Calculated properties

[HSE06] C14H11O4Rb (C2/c, no. 15): calculated minimum direct band gap = 4.70 eV, calculated band gap with SOC = 4.47 eV
[r2SCAN] Ga3In4As4Sb3 (R3m, no. 160), at 6 gigapascals: volume per atom = 26.3 Å³ per atom